Simulation summary

Q: What does r2SCAN meta-GGA give for GaNi6Fe5 (Immm)?
A: The shortest Fe–Ni distance is 2.45 Å, the shortest Ni–Ga distance is 2.47 Å and the d_NN(Fe–Fe) is 2.51 Å.